Calculated properties

| Compound | Symmetry | System | Functional | Remark | Result | experimental value |
|---|---|---|---|---|---|---|
| CuTlTe2 (copper thallium telluride) | I-42d, no. 122 | - | GGA-PBEsol | - | energy of formation -0.07 eV/atom | CuTlTe2 (phase not stated): formation enthalpy -72.6 kJ/mol (298 K, EMF) |
| La-Co-Ru compound La2CoRu | P21/m, no. 11 | - | r²SCAN | - | elastic constant (C11) 53.1 GPa; elastic constant (C12) 32.9 GPa; elastic constant (C13) 35.5 GPa; elastic constant (C22) 87.5 GPa; elastic constant (C23) 32.9 GPa; elastic constant (C33) 78.1 GPa | - |
| Pa7Te (protactinium telluride) | Fm-3m, no. 225 | - | r²SCAN | - | plasma frequency 5.04 eV; rms Fermi velocity 4.06 ×10⁵ m/s; resistivity times mean free path 8.62 ×10⁻¹⁶ Ω m² | - |
| amorphous In71Zn29 oxide | - | - | r2SCAN with HSE06's shift | a learned potential made the glass | refractive index at 633 nm 2.166 | - |
| CuGeON | Pmc21, no. 26 | electrons as charge carriers | HSE06 + SOC | - | highest power factor over relaxation time (with a coefficient of at least 100 microvolt per K, 300 K) 3.0 ×10¹⁰ W/(m K² s); highest power factor over relaxation time (with a coefficient of at least 100 microvolt per K, 600 K) 10 ×10¹⁰ W/(m K² s); highest power factor over relaxation time (with a coefficient of at least 100 microvolt per K, 900 K) 37 ×10¹⁰ W/(m K² s) | - |
| Li6OTe2 | P-3m1, no. 164 | - | r²SCAN | - | hole mass (harmonic mean over directions) 0.473 m_e | - |
| La3CuO2S3(101) slab | Pnma, no. 62 | top layer S, then La and S | r²SCAN | - | tensile surface stress averaged over directions -0.2 N/m | - |
| USnTe4 (uranium tin telluride) | Cmc21, no. 36 | - | r2SCAN+rVV10 | - | net moment 0.33 μB/atom | - |
| CsVCl6 (cesium vanadium chloride) | F-43m, no. 216 | - | GGA-PBEsol | - | calculated smallest direct gap 0.906 eV | - |
| NaBaY(BO3)2 | R-3, no. 148 | - | r²SCAN | - | hole mass (in the ab plane) 1.7 m_e | - |
| YScIn2Te4 | P2/m | - | r2SCAN+rVV10 | - | shear modulus 23.2 GPa; Young's modulus 57.0 GPa; Poisson ratio 0.23; density 5.73 g/cm³; hydrostatic bulk modulus 34.5 GPa; universal anisotropy index 1.4 | - |
| AlInAsBi | Pmm2, no. 25 | lattice fixed to that of AlInSbBi | GGA-PBEsol | - | lowest optical phonon at the zone centre (negative if imaginary) 50.85 cm⁻¹ | - |
| CsRbSi4O9(10-11) slab | P63, no. 173 | - | r²SCAN | may be polar | surface energy 1.37 J/m2 | - |
| Cu2GaBS4 | I-4 | +1.5% uniaxial strain along [100] | LC-ωPBE | - | volume 16.0 Å³/atom | - |
| ScRhTe | F-43m | holes | r2SCAN + SOC | The undoped crystal's own electrons and holes change the coefficient by 10 μV/K or more up to 10¹⁹ per cm³ at 900 K, and the second set's often at heavier doping and lower temperature too. Those values hang on the gap, and on giving electrons and holes the same relaxation time. r2SCAN usually makes a gap too narrow. HSE06 gives these bands a gap of 0.91 eV | highest power factor over relaxation time (with a coefficient of at least 100 microvolt per K, 300 K) 5.8 ×10¹⁰ W/(m K² s); highest power factor over relaxation time (with a coefficient of at least 100 microvolt per K, 600 K) 21 ×10¹⁰ W/(m K² s) | - |
| CsLiYI5 | C2/c | - | r2SCAN+rVV10 | - | energy above hull 45 meV/atom; cohesive energy 3.33 eV/atom; density 4.09 g/cm³; formation energy with spin-orbit coupling -1.560 eV/atom | - |
| C22H12S4 | P-1, no. 2 | at 1 GPa | MS0 | doubtful | hole mass (harmonic mean over directions) 3.637 m_e | - |
| Pt-Co-Cu compound Pt4CoCu5 | C2/m, no. 12 | - | r²SCAN | - | density 14.56 g/cm³; mean distance to the nearest neighbour 2.600 Å; lattice constant a 13.62 Å; lattice constant b 3.798 Å; lattice constant c 5.272 Å; β of the conventional cell 104.5 ° | - |
| LaGa2Al | Ama2 | - | r²SCAN | - | electrons per atom (filled shells, La 5d) 2.3; band centre from the Fermi level (filled shells, La 5d) -2.02 eV; electrons per atom (filled shells, La 4f) 0.1; band centre from the Fermi level (filled shells, La 4f) -1.36 eV; electrons per atom (filled shells, Ga 4s) 1.1; band centre from the Fermi level (filled shells, Ga 4s) -5.85 eV | - |
| Ba3(AsO4)2 | R-3m, no. 166 | electrons as charge carriers | r2SCAN + SOC | - | highest power factor over relaxation time (300 K) 2.7 ×10¹⁰ W/(m K² s); highest power factor over relaxation time (600 K) 7.4 ×10¹⁰ W/(m K² s); highest power factor over relaxation time (900 K) 13 ×10¹⁰ W/(m K² s) | - |
| ZrTiCN | R3m | - | r²SCAN | - | wavelength (dip in reflectance) 600 nm; reflectance (dip in reflectance) 21 % | - |
| Ni-Pt-Ga compound Ni12PtGa3 | P4/mmm, no. 123 | - | r²SCAN | - | shear modulus 89.6 GPa; Young's modulus 235 GPa; Poisson ratio 0.31; density 10.2 g/cm³; hydrostatic bulk modulus 206 GPa; universal anisotropy index 0.85 | - |
| L10 VPt | - | +2% [001] uniaxial strain, lateral dimensions fixed | MEAM (force field) | - | lowest optical phonon at the zone centre (negative if imaginary) 192.2 cm⁻¹ | - |
| LiYbAlCl6 | P-31c | - | r²SCAN | - | r2SCAN gap without the coupling 1.09 eV | - |
| MnRh5Al4 | P4/mmm | - | r²SCAN | - | interband ε2 (0.5 eV) 31; interband ε2 (0.75 eV) 30; interband ε2 (1 eV) 30; interband ε2 (1.25 eV) 26; interband ε2 (1.5 eV) 23; interband ε2 (2 eV) 20 | - |
| Sc2(SeO3)2(SeO4) | P21/c, no. 14 | Cl-on-O substitution (ClO), Wyckoff position 4e at (0.23, 0.53, 0.48), chemical potentials fixed by the host's decomposition products | r2SCAN with HSE06 band edges | - | formation energy with Fermi level in mid gap 2.44 eV | - |
| Rh-Pt-Zn-Ga compound RhPtZnGa | Pmmm, no. 47 | - | r²SCAN | - | states at the Fermi level per eV per atom of its element (Rh 4d) 0.36; states at the Fermi level per eV per atom of its element (Pt 5d) 0.14; states at the Fermi level per eV per atom of its element (Zn 3d) 0.007; states at the Fermi level per eV per atom of its element (Ga 4s) 0.054; states at the Fermi level per eV per atom of its element (Ga 4p) 0.16 | - |
| Cr3RhS6 | R-3 | - | HSE | - | calculated band gap 1.18 eV | - |
| InUBr6 (indium uranium bromide) | R-3, no. 148 | - | r2SCAN+U | - | energy above hull 175 meV/atom; density 4.62 g/cm³ | - |
| K3PuF6 (potassium plutonium fluoride) | P21/c, no. 14 | - | r2SCAN+U | - | other spins edge below the valence band top 4.42 eV; other spins edge above the conduction band bottom 0.34 eV | - |
| InSe3 (indium selenide) | P1, no. 1 | - | HSE06 + SOC | - | undoped conductivity over relaxation time (best conducting, 900 K) 0.0028 ×10¹⁸ per Ω m s; undoped conductivity over relaxation time (second, 900 K) 0.0016 ×10¹⁸ per Ω m s; undoped conductivity over relaxation time (third, 900 K) 0.00094 ×10¹⁸ per Ω m s | - |
| K4Ce3DyS8 | R-3m | - | r2SCAN+rVV10 | - | electron density of states mass 0.62 m_e; effective density of conduction states at 300 K 1.2e+19 per cm³; distance to the next conduction band of its spin 0.03 eV; distance to the conduction bottom of the other spin 0.13 eV; hole density of states mass 23 m_e; effective density of valence states at 300 K 2.9e+21 per cm³ | - |